{"formula": "YSbSe3", "sg": "R3m", "xc": "r²SCAN+rVV10", "unit cell volume (hexagonal axes, 15 atoms) [Å³]": 415.2}
{"formula": "hexagonal delafossite ScCuO2", "xc": "AM05", "unit cell volume [Å³]": 101.0, "number of atoms in the cell": 8}